Calculated properties

Calculations on Ti2Mn3Sb in P-3m1, No. 164 with revTPSS yield a maximum local magnetic moment of 1.37 μB, a net magnetization of 0.29 T, an abs((N_↑ − N_↓)/(N_↑ + N_↓)) at EF of 100 % and a min(E_non-FM) − EFM of 13 meV per magnetic atom.

With r2SCAN+U, we obtain for LiSrMoF6 in P312, No. 149 an effective DOS Nv (T = 300 K) of 2.4e+21 per cm³ and a VB1–VB2 splitting in the spin channel of the VBM of 0.00 eV.

Calculations on Al2Ti7O15 in C2/m, No. 12 with r2SCAN+U yield a formation enthalpy of -3.25 eV/atom.

Calculations on Rh2B in Pnnm, No. 58 with r²SCAN (remark: metallic, and in good metals electrons carry most of the heat) yield a K/μ of 3.71, a longitudinal speed of sound of 5.86 km s⁻¹, a vt of 2.61 km s⁻¹, an average sound velocity of 2.94 km s⁻¹, a Debye temperature (ΘD) of 383 K and a lower limit of lattice thermal conductivity of 1.2 W m-1 K-1.

Calculations on Hf6RhIr5 in C2/m, No. 12 with r²SCAN yield a D(EF) of 0.36 per eV per atom.

With HSE06+D3(BJ), we obtain for BiSb3STe5 in Pm, No. 6 (+1.2% uniaxial deformation along [001]) a theoretical band gap of 0.59 eV.

Calculations on Pr on Sr's site in Ba3SrO4 in Cmmm (in the growth that favours it most) with r2SCAN with HSE06 band edges (remark: further charges may be stable) yield a ΔHf (EF = E_VBM + Eg/2) of -1.68 eV.

Calculations on La2Pd12P7 in P-3 with r²SCAN yield a V/N of 16.1 Å^3/atom.

Calculations on AgCuIn2S4 in I-4, No. 82 with r²SCAN yield a linear pressure coefficient of Eg of 39.1 meV/GPa, a theoretical ∂Eg/∂(ln V) of -2.60 eV, a theoretical direct band gap deformation potential ∂Eg,dir/∂ln V of -2.60 eV and a bulk modulus under hydrostatic loading of 66.5 GPa.

With r2SCAN+rVV10 with HSE06 band edges, we obtain for cubic cesium chloride (110) deposited on orthorhombic calcium orthostannate (010) a valence band offset (CsCl relative to Ca2SnO4) of -0.967 eV and a conduction band offset (CsCl relative to Ca2SnO4) of 1.15 eV.

Calculations on As2Te2S in P-1, No. 2 (at 300 kelvin) with r2SCAN+rVV10 yield a frequency below which phonons contribute 50% of κL of 24 1/cm and a frequency below which phonons contribute 90% of κL of 70 1/cm.

Calculations on Zr7MnPt8Sn8 in F-43m, No. 216 with r²SCAN yield a V/N of 21.5 Å^3/atom.

Calculations on HfS2 in C2/m with r²SCAN yield a lowest optical phonon frequency at Γ (imaginary shown as negative) of 59.18 1/cm, an average κL at 300 K of 4.682 W m-1 K-1 and an average lattice thermal conductivity of the isotopically pure crystal at 300 K of 4.701 W m-1 K-1.

With r²SCAN, we obtain for CoGaV3Se8 in R3m, No. 160 (at 600 kelvin) a size of cubic forces relative to harmonic forces in per cent for classical thermal motion of 23, a percentage share of four-phonon interactions in the scattering of heat-conducting phonons of 6 and a percent of lattice heat conduction due to interband phonon tunneling of 5.

With r²SCAN, we obtain for KVP2S7 in C2 an average partial charge on potassium by Bader partitioning of 0.89 e, an average partial charge on vanadium by Bader partitioning of 1.55 e, an average partial charge on phosphorus by Bader partitioning of 1.60 e and an average partial charge on sulfur by Bader partitioning of -0.80 e.

Calculations on n-type conduction in α-zinc borate phosphate with HSE06 + SOC yield a (PF/τ)_max (300 K) of 2.8 ×10¹⁰ W/(m K² s), a (PF/τ)_max (600 K) of 7.8 ×10¹⁰ W/(m K² s) and a (PF/τ)_max (900 K) of 14 ×10¹⁰ W/(m K² s).

Calculations on CuMnO3 in P-1, No. 2 (at 600 kelvin) with r2SCAN+U yield a frequency below which phonons contribute 50% of κL of 82 1/cm and a frequency below which phonons contribute 90% of κL of 246 1/cm.

Calculations on the interface of In0.5Al0.5As0.8125Sb0.1875 with AlAs0.0625Sb0.9375, (001) orientation, at the in-plane lattice constant of GaSb with HSE06 + SOC yield a conduction band offset (AlAs0.0625Sb0.9375 relative to In0.5Al0.5As0.8125Sb0.1875) of 0.778 eV, a valence band offset (In0.5Al0.5As0.8125Sb0.1875 relative to AlAs0.0625Sb0.9375) of -0.171 eV, a theoretical bandgap of In0.5Al0.5As0.8125Sb0.1875 of 0.895 eV and a theoretical bandgap of AlAs0.0625Sb0.9375 of 1.502 eV.

Calculations on ScPdAg in I4mm, No. 107 with HISS yield a V/N of 17.9 Å^3/atom.

With r2SCAN+rVV10, we obtain for As2Se2S in C2/m, No. 12 a cv at 298 K of 0.348 J/g·K.

Calculations on CoNi2B in Cmcm with r²SCAN yield a ρλ product along the least favorable axis of 9.24 ×10⁻¹⁶ Ω m² and a spin polarisation of the current of 45 %.

With r2SCAN+rVV10 with HSE06 band edges, we obtain for a Mg vacancy defect in MgHgSn2P4 in I-4, No. 82 (optimal growth conditions for forming the defect) (remark: further charges may be stable) a ΔHf (EF = E_VBM + Eg/2) of 2.19 eV.

Calculations on Co on Zn's site in Cu2ZnSiS4 in Pc with r2SCAN with HSE06 band edges (remark: Its formation energy is below zero at every Fermi level, so either the crystal takes up this defect in bulk, or a competing phase that would limit it isn't listed) yield a number of singly occupied orbitals in the 0 charge state of 3 and a number of singly occupied orbitals in the -1 charge state of 2.

Calculations on MAX-phase Zr2InN(0001) with a tetragonal CoGa3(111) overlayer with r2SCAN+rVV10 yield an interfacial work of separation of 3.69 J m-2, a shortest interatomic distance across the interface of 2.72 angstrom and a work function difference (CoGa3 minus Zr2InN) of -0.10 eV.